Ni<sub>2</sub>La<sub>2</sub>Li<sub>5</sub>N<sub>4</sub> (I4/mmm), double counting: following, kelvin: 600 by PBEsol+DMFT at 600 K, paramagnetic => computed paramagnetic-phase band gap from dynamical mean-field theory 0.0 eV, DMFT mass enhancement 1/Z 1.7, γ<sub>DMFT</sub> per f.u. 33.2 mJ/(mol K²), maximum single-axis long-lived local moment of the paramagnetic phase from DMFT 0.3 Bohr magnetons, largest instantaneous local magnetic moment along one axis from DMFT 0.99 Bohr magnetons